At the DFT-LDA level, orthorhombic V$_{2}$C (Pbcn) shows a formation enthalpy of -0.54 eV per atom. Measurements on V2C (phase not stated) find a formation enthalpy of -35.4 kcal/mol (298 K). At the r2SCAN+U level, monoclinic V$_{3}$O$_{4}$F$_{2}$ (P2$_{1}$) shows a volume dependence of the magnetic moment, ∂ln m/∂ln V of 0.05 and a modulus of hydrostatic compression of 173 GPa. According to HSE06 hybrid DFT, monoclinic KHg$_{2}$F$_{8}$ (C2/m) has a calculated E$_{g}$ of 0.19 eV. At the GFN1-xTB (tight binding) level, tetragonal Ga$_{5}$PAs$_{4}$ (I-4m2) (-0.8% biaxial strain in the (001) plane) shows a min. optical phonon freq. at Γ (imag. as negative) of 50.77 cm⁻¹. At the r2SCAN meta-GGA level, cubic Cs$_{2}$TlRuF$_{6}$ (Fm-3m) shows a formation enthalpy of -2.41 eV per atom. At the r2SCAN meta-GGA level, orthorhombic Mo$_{3}$IrB$_{3}$ (Cmcm) shows a cell volume per atom of 11.0 Å³/atom. At the r2SCAN meta-GGA level, Ag2BiGaSe4 (P-1) (P-1 order) (remark: doubtful: the cells may differ in a second way, such as a distortion that only some of them made, so their differences needn't come from the stated change) shows a calculated E$_{g}$ of 1.02 eV. According to r2SCAN meta-GGA, Zr3Ga (I4/mmm) has an imaginary part of the dielectric constant due to interband transitions at 0.5 eV of 79, an imaginary part of the dielectric constant due to interband transitions at 0.75 eV of 60, an imaginary part of the dielectric constant due to interband transitions at 1 eV of 46, an imaginary part of the dielectric constant due to interband transitions at 1.25 eV of 34, an imaginary part of the dielectric constant due to interband transitions at 1.5 eV of 27 and an imaginary part of the dielectric constant due to interband transitions at 2 eV of 22.